Calculated properties

Q: What does DFT (r2SCAN) give for La<sub>2</sub>Al<sub>9</sub> in #63?
A: The r.m.s. velocity on the Fermi surface is 4.41 10⁵ m/s, the plasma frequency along the a axis is 3.84 eV, the plasma frequency ω<sub>p</sub> along b is 3.03 eV and the Drude plasma frequency for E ∥ c is 4.10 eV.

Task: estimate the DFT (r2SCAN) result for K<sub>3</sub>Sr<sub>3</sub>Zn in #44.
Answer: r.m.s. velocity on the Fermi surface 3.65 10⁵ m/s, plasma frequency along the a axis 2.56 eV, plasma frequency ω<sub>p</sub> along b 2.66 eV and Drude plasma frequency for E ∥ c 2.35 eV

Q: What does DFT (r2SCAN) give for BiGe<sub>4</sub>Te<sub>5</sub> in #71?
A: The r.m.s. velocity on the Fermi surface is 7.02 10⁵ m/s.

Task: estimate the DFT (r2SCAN) result for Pd<sub>5</sub>CdP in #123.
Answer: r.m.s. velocity on the Fermi surface 6.43 10⁵ m/s, plasma frequency along the a axis 4.42 eV, plasma frequency ω<sub>p</sub> along b 4.42 eV and Drude plasma frequency for E ∥ c 4.78 eV

Q: What does DFT (r2SCAN) give for Mg<sub>4</sub>NiSb in #64?
A: The r.m.s. velocity on the Fermi surface is 5.92 10⁵ m/s and the intermediate-to-minimum plasma frequency ratio is 2.0.

Q: What does DFT (r2SCAN) give for Ge<sub>3</sub>Si<sub>3</sub>As in #62?
A: The r.m.s. velocity on the Fermi surface is 5.18 10⁵ m/s, the plasma frequency along the a axis is 3.75 eV, the plasma frequency ω<sub>p</sub> along b is 3.14 eV and the Drude plasma frequency for E ∥ c is 2.67 eV.